Simulation summary

Ga₂Si₂O₇ [P2₁/c], antisite silicon on the gallium sublattice (SiGa); r2SCAN with HSE06 band edges (remark: further charges may be stable); unpaired electron count at charge +1: 0.00; unpaired electron count at charge 0: 1
Y₆Bi₅Sb [C2/m]; r2SCAN+rVV10 (remark: metallic, and in good metals electrons carry most of the heat); Pugh ratio (K/G): 1.63; longitudinal sound velocity v_L: 3.82 km/s; v_t: 2.22 km/s; Debye-averaged speed of sound: 2.46 km/s; θ_D: 234 K; glass limit of κ_lat: 0.47 W/mK
RuAl₁₂ [Im-3]; r2SCAN meta-GGA; EFG tensor eigenvalue V_zz for Ru: 0.00 ×10²¹ V/m²; EFG tensor eigenvalue V_zz for Al: 1.19 ×10²¹ V/m²; quadrupole asymmetry parameter for aluminum: 0.44; Al quadrupolar coupling magnitude: 4.23 MHz; frequency of the uppermost Al NQR line: 1.23 MHz
AgInSiS4 [I-4]; DD-RSH-CAM with spin-orbit coupling; calculated electronic band gap: 3.62 eV
cubic diamond (C), arsenic–silicon defect pair (AsC–SiC); r2SCAN meta-GGA; metastable donor level (+/0) above E_v: 4.12 eV; metastable acceptor level (0/-) above E_v: 3.78 eV
BaZnAl₃ [I-4m2]; HSE06 hybrid DFT; lowest optical phonon frequency at Γ (imaginary shown as negative): 88.68 cm-1
SrCrCuAs₂ [I-4m2]; r2SCAN + SOC; m_orb(Cu) for M ∥ c: 0.005 μB; Cu orbital moment for magnetization along the a axis: 0.004 μB
Cd2Zn3S5 [C2], (100) surface, 13.2 Å film; PBEsol+D3(BJ); calculated electronic band gap: 1.07 eV
Zr₂NiAu [P4mm]; DFT (PBEsol); lowest optical phonon frequency at Γ (imaginary shown as negative): 103.8 cm-1; ρ_ph(300 K) in the ab plane: 18.69 μΩ·cm; ρ_ph(300 K) along c: 18.73 μΩ·cm; λ_ep: 0.287; electron MFP at 300 K: 7.520 nm
CeTeS [Pnma]; r2SCAN+rVV10; Ce–S nearest-neighbor distance: 2.80 Å; Ce–Te nearest-neighbor distance: 3.24 Å
Ag2AlF5 [Immm]; r2SCAN meta-GGA; avg. on-site spring constant k of Ag: 64 N/m; avg. on-site spring constant k of Al: 371 N/m; avg. on-site spring constant k of F: 131 N/m
Ti₃NbV₂Bi₂ [I4mm]; r2SCAN meta-GGA; ΔH_f: -0.01 eV atom⁻¹
K₂Na₂Sm₄Ta₂O₁₃ [C2/c]; r2SCAN meta-GGA; effective electron mass at 16° to the ab-plane normal: 0.57 m₀; electron m* (∥ b): 0.62 m₀; electron mass 16° off the a-axis: 0.99 m₀
Sc₈C₂N₃ [C2/m]; anisotropic Eliashberg theory in r2SCAN; anisotropic Migdal–Eliashberg critical temperature T_c (r²SCAN, SOC-corrected where applicable): 0.0 K
Pt₂Zn₁₃ [P-1]; r2SCAN meta-GGA; Pt-5d N(E_F) per eV per Pt atom: 0.15; Zn-3d N(E_F) per eV per Zn atom: 0.005
CsCaAlTe3 [Cmcm]; r2SCAN+rVV10; Al–Te nearest-neighbor distance: 2.58 Å; Ca–Te nearest-neighbor distance: 3.14 Å; Cs–Te nearest-neighbor distance: 3.85 Å